Crystal & Symmetry & Case & Theory & Remark & Result \\
\hline
Rh5As4P & P21/c & - & r2SCAN+rVV10 & - & ρ 8.81 g/cm3; energy above the convex hull of competing phases 205 meV/atom; cohesive energy 4.93 eV per atom; total DOS at the Fermi energy 0.46 per eV per atom \\
Rb$_{2}$AcBiSe$_{4}$ & P2/m, No. 10 & - & r2SCAN+rVV10 & - & ΔE(VB1–VB2) 0.20 eV \\
YZrPt$_{2}$ & P4/mmm, No. 123 & - & PBEsol & - & elastic stiffness constant C$_{13}$ 111.3 GPa; elastic stiffness constant C$_{33}$ 179.8 GPa; elastic stiffness constant C$_{44}$ 34.59 GPa; Hill-averaged Poisson ratio 0.378; isotropic aggregate V$_{P}$ 3.903 km/s; polycrystalline shear wave velocity 1.730 km/s \\
Ca$_{6}$Ag$_{5}$Zn & Cmmm, No. 65 & - & r²SCAN & - & interband contribution to ε$_{2}$ at 3 eV 4.6; interband contribution to ε$_{2}$ at 5 eV 2.9 \\
Pt$_{2}$Si on top of Ge(110) & - & - & r²SCAN & - & γ$_{int}$ 0.668 J/m^2 \\
C$_{12}$H$_{10}$Br$_{2}$CdN$_{4}$S$_{4}$ & P2$_{1}$2$_{1}$2, No. 18 & - & HSE06 & - & theoretical E$_{g}$ 3.4 eV \\
SnClBr3 & Cc & on the lattice of PtClBr3 & HSE06+D3(BJ) & - & theoretical lowest direct band-gap energy E$_{dir}$ 2.556 eV \\
C$_{7}$H$_{6}$FNO & P2$_{1}$/c, No. 14 & - & r2SCAN+rVV10 & - & rigidity modulus 5.5 GPa; E-modulus 14.3 GPa; Poisson ratio (ν) 0.31; ρ 1.50 g/cm3; bulk modulus 11.2 GPa; A^U 3.4 \\
HgZnSe2 & P-4m2 & Al substituting for Zn, 1 in 8 & r2SCAN+SOC & doubtful: it includes the strain energy of another functional's geometry & ΔE$_{sub}$ 0.3 eV \\
Cs$_{2}$NpO$_{4}$ & I4/mmm, No. 139 & - & r2SCAN+rVV10 & - & V/N 20 Å³/atom \\
AgCdInSe$_{3}$ & Cm, No. 8 & V$_{Ag}$ defect, in the growth that favours it most & r2SCAN+rVV10 with HSE06 band edges & further charges may be stable & ΔE$_{f}$(q = -1) with the Fermi energy at the VBM 0.83 eV \\
Li$_{3}$LaTe$_{3}$ & R-3, No. 148 & - & r2SCAN+rVV10 & - & phonon contribution to the Helmholtz free energy (T = 50 K) 31 meV/atom; phonon contribution to the Helmholtz free energy (T = 100 K) 26 meV/atom; phonon contribution to the Helmholtz free energy (T = 200 K) 4 meV/atom; phonon contribution to the Helmholtz free energy (T = 298 K) -29 meV/atom; phonon contribution to the Helmholtz free energy (T = 600 K) -170 meV/atom; phonon contribution to the Helmholtz free energy (T = 1000 K) -418 meV/atom \\
Ba₂AlPuS₅ & Cmc2₁, No. 36 & - & r2SCAN+rVV10 & - & electron effective mass along [100] 3.9 mₑ; effective electron mass in the c direction 35 mₑ \\
AgZnPS$_{4}$ & Pna2$_{1}$, No. 33 & - & r2SCAN with HSE06 band edges & - & p-type limit of E$_{F}$ − E$_{V}$ 0.43 eV; n-type Fermi-level limit below the conduction band edge 1.76 eV \\
Ta$_{5}$Ru$_{4}$Rh & P4/mmm, No. 123 & - & r²SCAN & - & C$_{11}$ 416 GPa; C$_{12}$ 171 GPa; C$_{13}$ 192 GPa; C$_{33}$ 385 GPa; C$_{44}$ 75.6 GPa; C$_{66}$ 67.5 GPa \\
V$_{5}$Mo$_{4}$Co & P4/mmm, No. 123 & - & r²SCAN & - & occupation n_3d per V atom 3.9; occupied V 3d band center relative to the Fermi level -1.77 eV; occupation n_4d per Mo atom 5.4; occupied Mo 4d band center relative to the Fermi level -2.26 eV; occupation n_3d per Co atom 7.7; occupied Co 3d band center relative to the Fermi level -2.61 eV \\